* BiCuS<sub>2</sub>(001) with a Ta<sub>2</sub>C(01-11) overlayer: r²SCAN+rVV10 shortest interfacial contact distance 1.95 Å, dipole potential step across the interface -0.56 eV
* GeF<sub>2</sub>(101) with a hexagonal MoTe<sub>2</sub>(0001) overlayer: r²SCAN+rVV10 ideal work of separation 0.213 J/m², shortest interfacial contact distance 3.43 Å, dipole potential step across the interface 0.0176 eV
* MnRhZn<sub>2</sub> (space group Fm-3m, #225): r2SCAN stiffness coefficient c<sub>11</sub> 168 GPa, stiffness coefficient c<sub>12</sub> 135 GPa, stiffness coefficient c<sub>44</sub> 117 GPa
* Zn<sub>2</sub>Cr<sub>3</sub>GaSe<sub>8</sub> (space group R-3m, #166): HSE06 (remark: not the ground state) calculated largest gap near E<sub>F</sub> 0.969 eV, calculated E<sub>LUMO</sub> − E<sub>HOMO</sub> 0.969 eV, maximum site-projected spin moment 3.119 μ_B
* Cs<sub>2</sub>Pm<sub>2</sub>PaSe<sub>6</sub> (space group C2/m, #12): r²SCAN+rVV10 formation enthalpy -1.9 eV per atom
* Mn<sub>6</sub>AlSi (space group P4/mmm, #123): r2SCAN net magnetic moment μ 0.4 Bohr magnetons per atom
* Zn<sub>2</sub>Sn<sub>2</sub>AsP<sub>3</sub> (space group C2, #5), carbon substituting for phosphorus, 2b position, fractional coordinates 0, 0.78, 0.5: HSE06 (0/-1) defect level above the top of the valence band 0.02 eV, (0/-1) defect level below the bottom of the conduction band 1.37 eV
* CaB2S4 (space group Cc), neutral B-on-S antisite (site 2 of 4), 42-atom cell: r2SCAN (remark: doubtful: the result may have an error that comes from the set-up or the analysis) maximum site-projected spin moment 0.233 μ_B
* LaYGa2 (space group P4/mmm): HISS bulk modulus K 63 GPa
* Sr<sub>2</sub>Cu<sub>2</sub>PAs (space group P-6m2, #187): r2SCAN DOS within ~0.2 eV of E<sub>F</sub> 0.065 states/eV per atom
* Sc<sub>2</sub>Mg<sub>2</sub>Cu<sub>2</sub>AgZn (space group P-4m2, #115): r2SCAN reflectivity (450 nm) 38 %, reflectivity (550 nm) 45 %, reflectivity (633 nm) 57 %, reflectivity (650 nm) 61 %
* 8H-ZnS: DD-RSH-CAM calculated direct gap E<sub>g</sub>,dir 4.074 eV [expt.: band gap 3.83 eV (8H)]
* Sn5As6 (space group R-3m): r2SCAN mass per unit volume 6.51 g cm⁻³, decomposition energy ΔE<sub>d</sub> (compound minus competing phases) 55 meV atom⁻¹, cohesive energy (E<sub>coh</sub>) 3.06 eV per atom, DOS(E<sub>F</sub>) 0.39 per eV per atom
* Ti<sub>3</sub>Ta<sub>3</sub>Ir<sub>2</sub> (space group R32, #155): r2SCAN Ti 3d partial density of states at the Fermi level per eV per Ti atom 0.65, Ta 5d partial density of states at the Fermi level per eV per Ta atom 0.54, Ir 5d partial density of states at the Fermi level per eV per Ir atom 0.33
* ordered Cd<sub>0.5</sub>Zn<sub>0.5</sub>Se (space group P3m1, #156): r²SCAN+rVV10 bulk modulus K 59 GPa
* PbSb2Te4 (space group R-3m), (10-110) surface, ending in Te over Sb: r²SCAN+rVV10 surface energy 0.3 J/m²